{"compound": "Al1 Ga1 Mg1 S1 Se1 Te2", "space_group": "P1", "system": "+1.5% biaxial strain in the (010) plane, other dimensions held", "method": "r²SCAN", "remark": "doubtful: two programs disagree under PBEsol", "smallest first-neighbour distance of gallium [Å]": 2.338}